Calculated properties

Within PET-OMat-S (machine-learned potential), cubic LaFeF6 (Fm-3m, no. 225) is found to have a G_VRH of 27.83 GPa, an isotropic Young's modulus in the Voigt–Reuss–Hill (VRH) scheme of 74.19 GPa, an elastic constant C11 of 186.3 GPa, an elastic constant C12 of 17.85 GPa, an elastic constant C44 of 10.26 GPa and a ν (Hill average) of 0.333.
Within HSE06+SOC, p-type transport in rhombohedral ordered Bi2Te1.5Se1.5 (R3m, no. 160) is found to have a 600 K Seebeck coefficient when doped to 1e+19 carriers per cubic centimeter of 146 μV K⁻¹, a 600 K Seebeck coefficient when doped to 1e+20 carriers per cubic centimeter of 180 μV K⁻¹ and a 600 K Seebeck coefficient when doped to 1e+21 carriers per cubic centimeter of 56 μV K⁻¹.
Within r2SCAN+rVV10, cubic Ge4Re3Te3 (Im-3m, no. 229) is found to have a modulus of rigidity of 107 GPa and a modulus of elasticity of 257 GPa.
Within vdW-DF-cx, orthorhombic Pt2Se3 (Cmcm, no. 63) (remark: doubtful: it includes the strain energy of another functional's geometry) is found to have an E_form of -0.1 eV per atom.
tetragonal WNi14Ge (P4/mmm, no. 123) was studied in r²SCAN, where its highest spin moment in any atom-centred sphere equals 0.95 Bohr magnetons.
Within HISS, the (11-20) surface of Ga4BAs3Sb2 (R3m) (4.0 Å film) is found to have a surface IP of 5.7 eV.
monoclinic BiTeSe (C2/m, no. 12) was studied in r2SCAN+rVV10, where its C11 equals 66.9 GPa, its C12 equals 7.3 GPa, its C13 equals 7.5 GPa, its C22 equals 64.1 GPa, its C23 equals 30.0 GPa and its C33 equals 54.8 GPa.
K2CeU2S6 (C2/m) was studied in r2SCAN+rVV10, where its size of the spin moment per cerium atom with spin-orbit interaction included equals 1.01 Bohr magnetons, its size of the spin moment per uranium atom with spin-orbit interaction included equals 2.12 Bohr magnetons and its net spin magnetic moment including spin–orbit interaction equals 5.75 μB per formula unit.
EuTc2O8 (P-3m1) was studied in r2SCAN+rVV10, where its Re(ε) at 633 nm equals 4.8 and its optical dielectric constant (imaginary part, 633 nm) equals 0.09.
Within r²SCAN, cubic Rb2KMnH6 (Fm-3m, no. 225) is found to have a rubidium electric field gradient (V_zz) of -1.20 ×10²¹ V/m², an asymmetry parameter of the electric field gradient at Rb of 0.00, a Rb quadrupolar coupling magnitude of 3.86 MHz, a frequency of the uppermost Rb NQR line of 1.93 MHz, a potassium electric field gradient (V_zz) of 0.24 ×10²¹ V/m² and an asymmetry parameter of the electric field gradient at K of 0.00.
trigonal Lu3Cu3SeS5 (P31m, no. 157) (under +4.5% shear between [1-100] and [11-20]) was studied in r2SCAN+D4, where its direction-averaged hole mass m_h (harmonic mean) equals 0.495 mₑ, its strain energy equals 5.915 meV atom⁻¹ and its shear stress equals 2.141 GPa.
hexagonal LaYNi4Ga2 (P-6m2, no. 187) was studied in GGA-PBEsol, where its calculated bandgap equals 0.0 eV.